Computed values

We ran HSE06 on Sr3B6O11F2 (P21) and found that its theoretical bandgap energy is 7.2 eV.
We ran HSE06@PBE on tin monocarbide (SnC) (P6₃mc) (-0.8% uniaxial strain parallel to [112̄0]) and found that its theoretical bandgap energy is 1.6 eV.
When FeSi2 (Pmmn) is calculated with r2SCAN, the theoretical bandgap energy is 0.0 eV. Experiment gives FeSi2 (β, orthorhombic, Cmce) a band gap of 0.87 eV (298 K, direct).
When AgAlGe (F4̄3m) is calculated with PBEsol, the theoretical bandgap energy is 0.0 eV.